Crystal & Space group & Functional & Remark & Formation energy [eV per atom] \\
\hline
FeSeSN3Cl2 & P-1, no. 2 & rev-vdW-DF2 & doubtful & 0.07 \\